Computed values

According to DFT (r2SCAN), monoclinic La8FeAg2 (space group C2/m) has a formation energy of -0.03 eV/atom.
According to DFT (r2SCAN), tetragonal Sc2CrRu5B2 (space group P4/mbm) has a formation energy of -0.50 eV/atom.
According to DFT (r2SCAN), NiPdSe (space group Pnma) has a formation energy of -0.19 eV/atom.
At the DFT (PBEsol) level, rhombohedral Ru2RhNi2Al5 (space group R-3m) shows a formation energy of -0.77 eV/atom.
According to DFT (r2SCAN), Sr2SiF8 (space group C2/m) has a formation energy of -3.89 eV/atom.
According to r2SCAN+rVV10, orthorhombic Ga4SnTe7 (space group Pmn2_1) has a formation energy of -0.34 eV/atom.
At the DFT (r2SCAN) level, rhombohedral Sn3(AsO4)F3 (space group R3) shows a formation energy of -1.81 eV/atom.
At the DFT (PBEsol) level, monoclinic CsK4H5 (space group C2/m) shows a formation energy of -0.20 eV/atom.
According to r2SCAN+rVV10, tetragonal BaLa2ZnO5 (space group I4/mcm) has a formation energy of -3.13 eV/atom.
At the B3LYP level, tetragonal Ba2ZrON2 (space group P4/nmm) shows a formation energy of -1.88 eV/atom.
According to DFT (r2SCAN), tetragonal MgW4Ir5 (space group P4/mmm) has a formation energy of -0.32 eV/atom.
According to DFT (PBEsol), orthorhombic TaW3Nb2 (space group Cmm2) has a formation energy of -0.03 eV/atom.
At the DFT (r2SCAN) level, Rb2ZnPd3F12 (space group C2/m) shows a formation energy of -2.02 eV/atom.
According to DFT (r2SCAN), monoclinic NbVIr2Sn2 (space group Pm) has a formation energy of -0.51 eV/atom.
At the r2SCAN+rVV10 level, orthorhombic Ba2YBi2 (space group Ibam) shows a formation energy of -1.00 eV/atom.
According to DFT (r2SCAN), hexagonal Cu10Ge3 (space group P6_3/m) has a formation energy of 0.06 eV/atom.
According to optPBE-vdW, Ge3NO4F3 (space group R3) has a formation energy of -1.33 eV/atom.
According to DFT (r2SCAN), tetragonal Ti2FeCo (space group P4/mmm) has a formation energy of -0.32 eV/atom.
At the r2SCAN+rVV10 level, tetragonal Cd3Sn (space group I4/mmm) shows a formation energy of 0.08 eV/atom.
At the DFT (r2SCAN) level, YMn2Ga5 (space group I4/mmm) shows a formation energy of -0.37 eV/atom.
At the DFT (r2SCAN) level, orthorhombic Pd5Bi (space group Cmmm) shows a formation energy of -0.18 eV/atom.
According to optB86b-vdW, trigonal K2Sn2PSb (space group P3m1) (remark: doubtful: it includes the strain energy of another functional's geometry) has a formation energy of -0.36 eV/atom.
At the DFT (r2SCAN) level, cubic Ag2CrSi (space group F-43m) shows a formation energy of 0.25 eV/atom.
According to DFT (r2SCAN), HoAsS (space group Pnma) has a formation energy of -1.80 eV/atom.